{"compound": "LaBiSc2O6", "space_group": "R3", "method": "DFT-PBEsol", "formation energy [eV per atom]": -3.00}
{"compound": "MgZr4Zn", "space_group": "P4/mmm", "method": "OFR2", "density of states within about 0.4 eV of the Fermi level [states/eV per atom]": 0.962}
{"compound": "Ni9Sn2Sb", "space_group": "P4/mmm", "method": "DFT-r2SCAN", "field gradient Vzz (Sn) [×10²¹ V/m²]": -0.05, "field gradient's asymmetry (Sn)": 0.00, "field gradient Vzz (Sb) [×10²¹ V/m²]": 0.40, "field gradient's asymmetry (Sb)": 0.00, "quadrupole coupling size (Sb) [MHz]": 5.21, "highest NQR line (Sb) [MHz]": 1.56}
{"compound": "La2SnO2S3", "space_group": "Pnma", "system": "temp. 300 K", "method": "DFT-r2SCAN", "frequency below which heat is carried (50%) [cm-1]": 46, "frequency below which heat is carried (90%) [cm-1]": 329}
{"compound": "MgHgS2", "space_group": "R-3m", "method": "G0W0 from r²SCAN", "calculated excess of the least direct gap over the band gap by G0W0, before the exciton [eV]": 0.52}
{"compound": "Fe2NbV3(PO4)6", "space_group": "P1", "method": "r²SCAN+U", "magnetisation [T]": 0.052}
{"compound": "tantalum diantimonide(001) slab", "space_group": "C2/m", "system": "Sb termination above Ta", "method": "DFT-r2SCAN", "surface energy [J/m²]": 1.31}
{"compound": "ordered Ga0.5Al0.5Sb", "space_group": "P-4m2", "system": "C_Sb, growth conditions giving the lowest defect formation energy", "method": "r²SCAN+rVV10 with HSE06 band edges", "formation energy with Fermi level at valence band top (charge 0) [eV]": 2.42, "formation energy with Fermi level at valence band top (charge -1) [eV]": 2.44}
{"compound": "MgZn26S27", "space_group": "F-43m", "method": "r²SCANh", "net magnetic moment [μB per atom]": 0.00}
{"compound": "SrIn2P2", "space_group": "R-3m", "system": "holes in the valence band", "method": "HSE06 + spin-orbit coupling", "highest power factor over relaxation time (300 K) [×10¹⁰ W/(m K² s)]": 3.2, "highest power factor over relaxation time (600 K) [×10¹⁰ W/(m K² s)]": 8.3, "highest power factor over relaxation time (900 K) [×10¹⁰ W/(m K² s)]": 15}
{"compound": "Y4ZnS3", "space_group": "I4/mmm", "method": "DFT-r2SCAN", "interband ε2 (3 eV)": 6.9, "interband ε2 (5 eV)": 4.7}
{"compound": "Ba2Ga", "space_group": "I4/mmm", "method": "DFT-HSE06", "calculated band gap [eV]": 0.00}
{"compound": "MnFe3In4O12", "space_group": "P6_3/mmc", "method": "r²SCAN+U", "density [g/cm³]": 6.16, "energy above competing phases [meV/atom]": 7}
{"compound": "LaScNi2As2", "space_group": "P-3m1", "method": "DFT-r2SCAN", "electrons per atom (filled shells, La 5d)": 2.2, "band centre from the Fermi level (filled shells, La 5d) [eV]": -2.95, "electrons per atom (filled shells, La 4f)": 0.2, "band centre from the Fermi level (filled shells, La 4f) [eV]": -1.98, "electrons per atom (filled shells, Sc 3d)": 1.9, "band centre from the Fermi level (filled shells, Sc 3d) [eV]": -2.89}
{"compound": "RbPdAlF6", "space_group": "Pnma", "method": "DFT-r2SCAN", "rms displacement along one axis at 298 K (Rb) [Å]": 0.183, "rms displacement along one axis at 298 K (Pd) [Å]": 0.089, "rms displacement along one axis at 298 K (Al) [Å]": 0.086, "rms displacement along one axis at 298 K (F) [Å]": 0.134}
{"compound": "Y6AuTe5", "space_group": "C2/m", "method": "r²SCAN+rVV10", "reflectance (450 nm) [%]": 24, "reflectance (550 nm) [%]": 27, "reflectance (633 nm) [%]": 34, "reflectance (650 nm) [%]": 35}